DFT results

In4Se3S (P63mc), electrons
functional: r²SCAN+SOC
thermopower S with 1e+18 carriers/cm³ at 900 K: -392 uV/K
thermopower S with 1e+19 carriers/cm³ at 900 K: -207 uV/K
thermopower S with 1e+20 carriers/cm³ at 900 K: -83 uV/K